First-principles data

## InGaAl2N4 (P-42m, #111), Zn_Al center, with 6.25% zinc
PBE results
remark: doubtful: the moment doesn't fit the electron count, so bands are partly filled on this k-mesh
net spin moment of the cell: 0.754 μB
largest spin moment on one atom: 0.073 μB

## Ba2Fe2O5 (dibarium ferrite) (I4/mmm, #139), element: Fe
PBEsol+U+V results
mean U by linear response: 6.53 eV
mean V to the ligands by linear response: 1.45 eV
d share of the valence-band top by PBEsol+U+V: 8 %